DFT results

α-AgSbS₂ [C2/c], started as C2/c
functional: DFT (r2SCAN)
shortest interatomic distance involving Ag: 2.389 Å